DFT results

compound & space group & system & method & result \\
\hline
monoclinic Pb$_2$MgI$_6$ & C2/m & 2D sheet, number of layers: 1 & rVV10 & cleavage energy 0.24 J/m² \\
rhombohedral ordered Cd$_{0.25}$Hg$_{0.25}$Zn$_{0.5}$S & R3m & - & HISS & calculated band gap 2.08 eV \\
ZrNi6Ga & P4/mmm & - & r2SCAN & mean Bader basin volume (Zr) 11.9 Å³; mean Bader basin volume (Ni) 12.1 Å³; mean Bader basin volume (Ga) 11.1 Å³ \\
monoclinic Sn$_2$RuLa & P2$_1$/m & - & r2SCAN & wavelength (dip in reflectance) 480 nm; reflectance (dip in reflectance) 42 % \\
rhombohedral AgScNa$_2$F$_6$ & R3 & neutral F self-interstitial (F$_{\mathrm{i}}$), 30-atom supercell & PBEsol & calculated widest gap near the Fermi level 3.420 eV; calculated gap between filled and empty levels 0.000 eV \\
orthorhombic NiSc$_2$S & Cmcm & - & r2SCAN & shear modulus 48.1 GPa; Young's modulus 125 GPa; Poisson ratio 0.30; density 4.37 g/cm³; hydrostatic bulk modulus 104 GPa; universal anisotropy index 0.64 \\
monoclinic MgCa$_2$Br$_6$ & C2/m & - & r2SCAN+rVV10 & hole density of states mass 1.8 m_e; effective density of valence states at 300 K 6.1e+19 per cm³; distance to the next valence band 0.20 eV \\
hexagonal Al$_4$Zn$_6$Sr & P$\bar{6}$m2 & - & r2SCAN & unscreened plasma energy of free electrons 5.10 eV; least unscreened plasma energy over polarisations 4.68 eV; lowest plasmon 12.72 eV; plasmonic quality −ε1/ε2 at 633 nm 0.82; sunlight absorbed by an opaque piece 22 %; daylight through a 10 nm film 12 % \\